Calculated properties

HSE06 predicts that the F–Zr complex (F_O–Zr_Al) in corundum (Al2O3) (remark: shallow levels aren't counted) has a highest stable charge state of 2 e.
HSE06 gives interstitial N next to interstitial N in wurtzite AlN (P63mc) (remark: shallow levels aren't counted) a highest stable charge state of 2 e.